[PBEsol] NbMoRuIr (F-43m): magnetic moment per formula unit = 0.27 μB
[r²SCAN] CuZrTiO5 (P212121): magnetic moment per formula unit = 0.00 μB
[r²SCAN] Ti3Mn3InSb (Amm2) (remark: doubtful; another spin order may be lower): magnetic moment per formula unit = 5.94 μB
[r²SCAN] Sc2MnGe2 (C2/m): magnetic moment per formula unit = 0.00 μB